DFT results

At the DFT (r2SCAN) level, orthorhombic Co$_6$MnSc$_5$ in #71 shows an EFG V$_{zz}$ (Mn) of -0.45 ×10²¹ V/m², a Mn quadrupolar asymmetry parameter η$_Q$ of 0.82, a magnitude of C$_Q$(Mn) of 3.63 MHz and a highest nuclear quadrupole resonance frequency of manganese of 0.988 MHz. At the r2SCAN+U level, rhombohedral BaCo$_2$O$_8$P$_2$ in #148 (300 K) shows a phononic part of the thermal conductivity for heat flow along the crystallographic a axis of 4.7 W/m·K, a lattice thermal conductivity along the b axis of 4.7 W/m·K and a c-axis phonon thermal conductivity k$_{ph}$ of 2.0 W/m·K. At the r2SCAN + spin-orbit coupling level, p-type transport in monoclinic BiMgO$_3$ in #14 shows a S (900 K, doping 1e+18 cm⁻³) of 778 μV/K, a S (900 K, doping 1e+19 cm⁻³) of 583 μV/K, a S (900 K, doping 1e+20 cm⁻³) of 385 μV/K and a S (900 K, doping 1e+21 cm⁻³) of 188 μV/K. According to r2SCAN+rVV10 with dielectric-dependent hybrid r2SCAN band edges, tetragonal AlInP$_2$(100) [zincblende (110)]/tetragonal Si$_3$Ge(112) [diamond structure (110)], coincidence cell 2 (remark: not checked against measurements) has a valence band discontinuity ΔE$_v$ (positive if higher in the film) of -0.96 eV and a conduction band discontinuity ΔE$_c$ (positive if higher in the film) of 0.62 eV. At the DFT (r2SCAN) level, amorphous Zr61W39 (remark: a learned potential made the glass; some cells are partly ordered; this method failed its lab check) shows a κ$_{tot}$(300 K) of 5.55 W/m·K, an electronic part of the thermal conductivity (κ$_{el}$) at room temperature of 5.01 W/m·K and a vibrational contribution to the thermal conductivity at room temperature of 0.54 W/m·K. At the HSE06+D3 level, melilite-type strontium magnesium disilicate shows a formation energy of -3.19 eV atom⁻¹. When Sr2MgSi2O7 (P-421m) is measured, the formation enthalpy is -921.74 kcal/mol (298 K). According to DFT (r2SCAN), tetragonal magnesium orthostannate in #91 has an effective mass of electrons in the (001) plane of 0.35 mₑ and an electron effective mass m$_e$* along the c direction of 0.36 mₑ. At the r2SCAN+rVV10 level, cubic PbSe(110) on cubic ScNiBi(110) shows an interfacial work of separation of 1.82 J/m^2 and a shortest film–substrate distance of 2.42 Å. At the DFT (r2SCAN) level, monoclinic CuMg$_4$O$_5$ in #12 (600 K) shows a third- to second-order force ratio F$_3$/F$_2$ in percent at classical thermal displacements of 20, a 4ph percentage of the scattering rate of heat-carrying modes of 16 and a coherence contribution to lattice thermal conductivity in percent of 12. At the DFT (r2SCAN) level, cubic Hf$_2$IrMo in #225 shows a reflectivity for light of wavelength 450 nm of 47 %, a reflectivity for light of wavelength 550 nm of 50 %, a reflectivity for light of wavelength 633 nm of 54 % and a reflectivity for light of wavelength 650 nm of 54 %. According to DFT (r2SCAN), monoclinic AuO$_3$Sb in #12 has a 5d-projected local density of states at the Fermi level per eV per gold atom of 0.075, a 5s-projected local density of states at the Fermi level per eV per antimony atom of 0.014, a 5p-projected local density of states at the Fermi level per eV per antimony atom of 0.001 and a 2p-projected local density of states at the Fermi level per eV per oxygen atom of 0.011. According to r2SCAN shifted to the HSE06 gap + spin-orbit coupling, tetragonal AuCl$_6$CuTl$_2$ in #139 has a static refractive index n(0) of 4.07, an electronic dielectric constant of 16.6, an optical anisotropy Δn in the long-wavelength limit of 2.463, an optical birefringence at 589 nm of 1.808, a photon energy hν at the 1 per micron onset of direct absorption of 0.62 eV and a calculated E$_{onset}$ − E$_g$ of 0.12 eV. At the OFR2 level, cubic C$_3$GeSi$_4$ in #215 shows an electronic density of states near the Fermi level (within about 0.4 eV) of 0.155 states/eV per atom and a ΔE$_{mix}$ vs. F-43m SiC and F-43m SiGe of 384.8 meV per atom. At the OFR2 level, hexagonal Fe$_5$Si in #189 (ε$_{biax}$ = +1% in the (0001) plane) shows an electronic density of states near the Fermi level (within about 0.2 eV) of 1.167 states/eV per atom, a spin polarization near the Fermi level of 28.83 %, a largest local spin magnetic moment μ$_{spin}$ of 1.247 μB, a total energy per atom referenced to zero strain of 3.556 meV per atom and a mean in-plane stress σ$_∥$ (positive = tensile) of 5.346 GPa. According to r2SCAN+rVV10, monoclinic C$_{14}$H$_{12}$N$_2$O$_3$ in #9 has an out-of-plane (⊥ ab) electron effective mass m* of 1.0 mₑ and an electron m* (∥ a) of 16 mₑ. At the OFR2 level, monoclinic AuPd$_2$(001) surface in #15 (slab thickness = 6.9 Å) shows an electronic density of states near the Fermi level (within about 0.2 eV) of 1.813 states/eV per atom. According to DFT (r2SCAN), monoclinic FeMo$_2$S$_4$ in #15 has a m$_e$* along b of 2.3 mₑ, an electron effective mass at 16° from the normal to the ab plane of 2.7 mₑ and an electron effective mass along a direction 16° from [100] of 4.9 mₑ. According to DFT (r2SCAN), tetragonal Cr$_2$Pd$_9$Zn in #123 has a (ρλ)_max (worst transport axis) of 15.5 ×10⁻¹⁶ Ω m². At the DFT (r2SCAN) level, hexagonal MnP$_2$Zr$_6$ in #189 shows a largest local spin moment inside an integration sphere of 2.65 μB. At the SevenNet-0 (machine-learned potential) level, cubic Rb$_3$TaTe$_4$ in #217 (ε$_{biax}$ = +3.6% in the (001) plane) shows a volume per atom of 44.5 Å³ per atom. At the r2SCAN+rVV10 level, P6/mmm SrAg5(10-10) on Im-3m W(110) shows an interfacial work of separation of 2.77 J/m^2, a shortest film–substrate distance of 2.73 Å and a work function difference (film minus the substrate) of -0.835 eV. At the r2SCAN with HSE06 band edges level, As on S's site in Ga5As3S3 in Pmm2 (site 2h at 0.5 0.34 0.27, in the growth that favours it most) (remark: further charges may be stable) shows a formation energy at the VBM for charge state 0 of 0.91 eV and a formation energy at the VBM for charge state -1 of 1.37 eV. According to DFT (r2SCAN), EuRhGe3 in I4mm has a Bader partial charge averaged over Eu sites of 1.39 e, a Bader partial charge averaged over Rh sites of -0.89 e and a Bader partial charge averaged over Ge sites of -0.16 e. At the DFT (r2SCAN) level, monoclinic Ag$_2$AlAuF$_6$ in #12 (300 K) shows a κ$_L$ along a in a single 100 nm grain of 2.1 W/m·K, a b-axis lattice thermal conductivity of a single 100 nm grain of 0.73 W/m·K and a lattice thermal conductivity along the c axis within a single 100 nm grain of 1.1 W/m·K. At the r2SCAN+rVV10 level, monoclinic CeNa$_2$ScSe$_4$ in #10 shows an E$_{hull}$ of 31 meV per atom, a cohesive energy per atom of 4.57 eV atom⁻¹ and a density of 4.53 g cm⁻³. According to hybrid DFT (HSE06), RhSbS3 in Pnma has a calculated band-gap energy of 1.24 eV. At the DFT (r2SCAN) level, YGaMoO6 in P212121 shows a formation energy of -2.61 eV atom⁻¹. According to SOGGA11, cubic AsCu$_6$N in #225 has a formation energy of 0.36 eV atom⁻¹. At the HSE06 + spin-orbit coupling level, hole carriers in BaCaAs2O7 in #2 (remark: The holes are so heavy that they may hop rather than move in bands, which the calculation assumes) shows a S (300 K, doping 1e+18 cm⁻³) of 747 μV/K, a S (300 K, doping 1e+19 cm⁻³) of 549 μV/K, a S (300 K, doping 1e+20 cm⁻³) of 351 μV/K and a S (300 K, doping 1e+21 cm⁻³) of 157 μV/K. According to DFT (r2SCAN), Ti2AgN in Pmmn has a 3d-projected local density of states at the Fermi level per eV per titanium atom of 0.54, a 4d-projected local density of states at the Fermi level per eV per silver atom of 0.031 and a 2p-projected local density of states at the Fermi level per eV per nitrogen atom of 0.031. At the hybrid DFT (HSE06) level, the carbon–rhenium complex (CS–ReMo) in molybdenite (molybdenum disulfide) in #194 (remark: the donor level of Re_Mo is probably too deep) shows an association energy for C$_{\mathrm{S}}^{×}$ + Re$_{\mathrm{Mo}}^{•}$ -> (C$_{\mathrm{S}}$-Re$_{\mathrm{Mo}}$)$^{•}$ (energy cost of separating the pair) of 0.19 eV, an association energy for C$_{\mathrm{S}}$′ + Re$_{\mathrm{Mo}}^{•}$ -> (C$_{\mathrm{S}}$-Re$_{\mathrm{Mo}}$)$^{×}$ (energy cost of separating the pair) of 0.71 eV and an association energy for C$_{\mathrm{S}}$′ + Re$_{\mathrm{Mo}}^{×}$ -> (C$_{\mathrm{S}}$-Re$_{\mathrm{Mo}}$)′ (energy cost of separating the pair) of 0.80 eV. According to DFT (r2SCAN), Zr4TiN5 in I4/m has a 4d-projected electron count per Zr site in the occupied bands of 2.4, an occupied Zr 4d band centre relative to E$_F$ of -4.41 eV, a 3d-projected electron count per Ti site in the occupied bands of 2.5, an occupied Ti 3d band centre relative to E$_F$ of -3.24 eV, a 2p-projected electron count per N site in the occupied bands of 4.2 and an occupied N 2p band centre relative to E$_F$ of -5.30 eV.